DFT results

Crystal, Space group, Theory, Result
NaSbN₂, I4̄2d, PET-MAD-S 1.6 (machine-learned potential), cell volume V (16 atoms) 249.0 Å³; volume per atom 15.57 Å³
TaZnGe2, P4/mmm, rev-vdW-DF2, cell volume V 66.91 Å³; number of atoms in the cell 4
Ca₂OTe, Cmcm, DFT (r2SCAN), cell volume V 384.3 Å³; number of atoms in the cell 16
L11 NiCu, R3̄m, LAK, cell volume V (hexagonal axes) 68.89 Å³; number of atoms in the cell 6